Computed values

When KSrP (P4/nmm) is calculated with r2SCAN+rVV10, the formation energy is -0.87 eV/atom.